Computed values

HSE06+D3(BJ) predicts that CuAuF4 (C2/m) has a magnetization M of 0.00 μB/atom.
DFT-r2SCAN gives Mn2TiV3(PO4)6 (R3) a magnetization M of 0.14 μB/atom.